DFT results

| Formula | Symmetry | Functional | Remark | Formation energy per atom [eV atom⁻¹] | lab value |
|---|---|---|---|---|---|
| tetragonal Ru2Ga3 | I4/mmm | r2SCAN+D3(BJ) | - | -0.37 | - |
| orthorhombic IrAlO4 | Cmmm | MS0 | - | -1.74 | - |
| orthorhombic cobalt monophosphide | Pnma | r²SCAN | - | -0.51 | formation enthalpy -125.6 kJ/mol (298 K, relative to white phosphorus) |
| InNbF6 | Fm-3m | r²SCAN | - | -3.00 | - |
| orthorhombic Sc8Al | Cmcm | r²SCAN | - | -0.07 | - |
| tetragonal YZrRh2 | P4/mmm | r²SCAN | - | -0.86 | - |
| trigonal La2Cu | P-3m1 | SCAN | - | 0.04 | - |
| AlIrO3 | P63/mmc | r²SCAN | - | -1.96 | - |
| MoTaNbAl9 | Fmm2 | r²SCAN | - | -0.39 | - |
| hexagonal Ta4AlGeC2 | P-6m2 | r²SCAN | - | -0.54 | - |
| monoclinic RuPd2NiSi4 | Pm | r²SCAN | - | -0.53 | - |
| π-phase Mg3FeAl9Si5 | - | r²SCAN | - | -0.07 | - |
| hexagonal KTlGe | P-6m2 | HSE06 | doubtful: it includes the strain energy of another functional's geometry | -0.02 | - |
| tetragonal Sc6CoCu | I4/mmm | r²SCAN | - | -0.09 | - |
| Sr3In2O5Te | P4/mmm | PBEsol | - | -2.06 | - |
| trigonal In2Al2PAs3 | P3m1 | HSE06 | doubtful: it includes the strain energy of another functional's geometry | -0.47 | - |